First-principles data

1. Zr8MnNi (C2/m), 2 + 2 superlattice: r2SCAN meta-GGA average volume per atom 20.6 Å^3/atom
2. 61.3In2O3·29ZnO·9.7HfO2 glass: r2SCAN+rVV10 (remark: a learned potential made the glass) vibrational specific heat (harmonic, T = 100 K) 0.168 J/(g K), vibrational specific heat (harmonic, T = 150 K) 0.242 J/(g K), vibrational specific heat (harmonic, T = 200 K) 0.298 J/(g K), vibrational specific heat (harmonic, T = 250 K) 0.338 J/(g K), vibrational specific heat (harmonic, T = 300 K) 0.366 J/(g K), vibrational specific heat (harmonic, T = 400 K) 0.400 J/(g K)
3. cubic GaP(110) on a cubic LiZnP(110) substrate: r2SCAN+rVV10 with HSE06 band edges VBM of the film relative to the substrate -0.444 eV, CBM of the film relative to the substrate -0.0837 eV
4. tetragonal Ho7Co4InGe12 (P4/m): r2SCAN meta-GGA plasma energy 2.47 eV, Fermi velocity vF (rms) 3.22 ×10⁵ m/s, ρ0 × λ 27.6 ×10⁻¹⁶ Ω m², minimum plasma frequency 1.63 eV, largest intraband plasma frequency 3.61 eV, ρλ product along the best axis 13.6 ×10⁻¹⁶ Ω m²
5. orthorhombic Ta4Mo3Pt (Pmmm): r2SCAN meta-GGA unscreened Drude plasma frequency ħω_p 4.71 eV, lowest plasmon energy 14.99 eV, localized surface plasmon resonance quality factor −ε1/ε2 at 633 nm 0.05, αs (opaque sample) 37 %, visible light transmission (VLT) through a 10 nm film 13 %, width of the hyperbolic frequency range 0.00 eV
6. orthorhombic BaAg2(011)/HfO2(210) [Pca2_1]: r2SCAN+rVV10 with HSE06 band edges (remark: this method failed a lab check: a barrier's change between two metals on one substrate) n-type SBH 1.54 eV, p-type SBH 4.50 eV
7. monoclinic MnSb2O6Se (C2/c): r2SCAN+U elastic modulus c44 9.1 GPa, elastic modulus c55 16.5 GPa, elastic modulus c66 41.3 GPa, elastic modulus c15 6.2 GPa, elastic modulus c25 -6.0 GPa, elastic modulus c35 2.2 GPa
8. Cu2Al2TeSe3 (C2), Si on Al's site: r2SCAN with HSE06 band edges number of unpaired electrons in the +1 charge state 0.00, number of unpaired electrons in the 0 charge state 1, number of unpaired electrons in the -1 charge state 0.00